r2SCAN meta-GGA run on tetragonal SnAu2Pd9 [P4/mmm] finished: Fermi-level DOS projected onto Pd 4d orbitals (per eV per Pd atom) = 0.93, Fermi-level DOS projected onto Au 5d orbitals (per eV per Au atom) = 0.14, Fermi-level DOS projected onto Sn 5s orbitals (per eV per Sn atom) = 0.089, Fermi-level DOS projected onto Sn 5p orbitals (per eV per Sn atom) = 0.19
r2SCAN meta-GGA run on hexagonal Al9Fe2La [P6/mmm] finished: bare plasma frequency ω_pl = 2.37 eV, rms Fermi velocity ⟨v_F²⟩^(1/2) = 3.48 ×10⁵ m/s, ρ_0λ product = 35.5 ×10⁻¹⁶ Ω m², smallest intraband plasma frequency = 1.33 eV, maximum Drude plasma frequency = 2.74 eV, ρ × λ (best axis) = 26.5 ×10⁻¹⁶ Ω m²
r2SCAN meta-GGA run on hexagonal Ru3YbB2 [P6/mmm] finished: density of states at the Fermi level with spin-orbit coupling = 1.40 per eV per atom
r2SCAN meta-GGA run on orthorhombic CuGeAsSe [Pca21] finished: calculated density = 5.54 g/cm3, energy relative to the most stable decomposition products = 7 meV/atom, atomization energy per atom = 3.47 eV/atom
DFT (PBEsol) run on orthorhombic ZnPtMg [Amm2] finished: min. optical phonon freq. at Γ (imag. as negative) = 64.16 cm-1, electron-phonon coupling strength λ = 0.258, electronic mean free path at T = 300 K = 16.84 nm
r²SCAN+rVV10 with HSE06 band edges run on BaMg2As2(0001) (P-3m1)/RbTmO2(0001) (R-3m) heterojunction (remark: 4f levels left out) finished: VBO (BaMg2As2 relative to RbTmO2) = -0.81 eV, CBO (BaMg2As2 relative to RbTmO2) = -4.36 eV
r2SCAN meta-GGA run on orthorhombic Sn2AlInSr3 [Imm2] finished: real part of the relative permittivity at 633 nm = 11, imaginary part of the dielectric constant at a wavelength of 633 nm = 16
r2SCAN meta-GGA run on tetragonal Al3GaIn4Ba2 [P-4m2] finished: perceptual lightness L* = 82, CIE 1976 a* coordinate = 0.00, colour coordinate b* = -4, chroma in the CIE L*a*b* colour space = 4
r2SCAN meta-GGA run on Mg2ScPN4 [Pmn21] finished: formation energy = -1.3 eV/atom
r²SCAN+rVV10 run on monoclinic La6AsTe5 [C2/m] finished: Fermi-level DOS projected onto La 5d orbitals (per eV per La atom) = 0.82, Fermi-level DOS projected onto La 4f orbitals (per eV per La atom) = 0.16, Fermi-level DOS projected onto As 4s orbitals (per eV per As atom) = 0.002, Fermi-level DOS projected onto As 4p orbitals (per eV per As atom) = 0.051, Fermi-level DOS projected onto Te 5s orbitals (per eV per Te atom) = 0.004, Fermi-level DOS projected onto Te 5p orbitals (per eV per Te atom) = 0.064
r2SCAN meta-GGA run on monoclinic TaTmSr2O6 [P21/c] (remark: without LO-TO splitting) finished: maximum zone-center phonon frequency (no LO-TO splitting) = 814 cm-1
r2SCAN meta-GGA run on tetragonal AlZn4Ba2Ge3 [P-4m2] finished: unscreened Drude ħω_p = 3.88 eV, minimum Drude plasma frequency over polarization directions = 1.37 eV, lowest plasmon excitation energy = 12.32 eV, α_s (opaque sample) = 46 %, visible light transmission (VLT) through a 10 nm film = 22 %, spectral width of the indefinite-permittivity range = 0.00 eV
r²SCAN+rVV10 run on TiAl(101) (P4/mmm)/AlN(11-20) (P63mc) interface finished: d_min (film–substrate) = 1.97 Å, interface dipole barrier = 0.51 eV
r2SCAN meta-GGA run on cubic PtCoSi [F-43m] finished: volume per atom = 14 Å3/atom
r2SCAN meta-GGA run on Sc0.875Y0.125AlO3 [Pnma], random solid solution finished: mixing energy = 8.1 meV/atom, mixing enthalpy interaction parameter = 0.370 eV per shared site, calculated density = 4.43 g/cm3, (V − V_Vegard)/V_Vegard = 0.2 %
a dielectric-dependent hybrid+SOC run on interface of LaInO3 with BaZrO3 on a (001) LaInO3 substrate finished: VBO (LaInO3 relative to BaZrO3) = 0.489 eV, theoretical band gap E_g of LaInO3 = 4.78 eV, theoretical band gap E_g of BaZrO3 = 5.27 eV
r2SCAN meta-GGA run on monoclinic CaK3HAs2O8 [C2/m] finished: electron DOS mass m_de = 0.49 mₑ, CB effective density of states at 300 K = 8.6e+18 cm^-3, ΔE to next CB = 1.77 eV, hole mass = 4.0 mₑ, hole DOS effective mass = 6.3 mₑ, valence-band effective DOS at 300 K = 4e+20 cm^-3
r2SCAN meta-GGA run on orthorhombic Ga2ZnAg2 [Cmc21] finished: number of 4p electrons per gallium atom in filled states = 2.6, centroid of the occupied Ga 4p PDOS (E_F = 0) = -3.74 eV
DFT (PBEsol) run on In5GaP5Sb [Pmm2], neutral In vacancy (site 5 of 5), 24-atom cell (remark: doubtful) finished: net μ_spin per cell = 0.361 Bohr magnetons, largest atomic spin magnetic moment = 0.084 Bohr magnetons
r2SCAN meta-GGA run on tetragonal UPAs [P4/nmm] finished: magnetic moment per atom = 0.5 Bohr magnetons per atom
SCAN+rVV10 run on Pd4BiP [Cm] finished: N(E) within ~0.4 eV of E_F = 0.368 states/eV per atom
HSE06 hybrid DFT run on NiAs-type ScTe finished: N(E) within ~0.4 eV of E_F = 0.519 states/eV per atom
r²SCAN+SOC run on Cu2MnCr3Se8 [R-3m] finished: orbital magnetic moment of copper with spins along c = 0.008 Bohr magnetons, Cu orbital magnetic moment (spin quantization axis along a) = 0.010 Bohr magnetons
r2SCAN meta-GGA run on Ba2NiRhZn6 [R-3m] finished: DOS at the Fermi level = 0.40 per eV per atom